Simulation summary

Formula  Space group  Functional  Result
CaF2-type cobalt disilicide  -  PBE  unit cell volume (Z = 4) 153.8 Å³
Ga8Se5S3  No. 156  r2SCAN+D3(BJ)  unit cell volume (16 atoms) 373.7 Å³
CaTiB4C4  No. 83  PET-OMat-S (machine-learned potential)  unit cell volume 94.06 Å³; number of atoms in the cell 10; volume per atom 9.406 Å³
Cu2SnTe2S  Cc  PBEsol  unit cell volume (24 atoms) 595.3 Å³; volume per atom 24.80 Å³